## SrNi2Ge2 in I4/mmm
DFT (PBE) results
mean atomic volume: 18 Å3/atom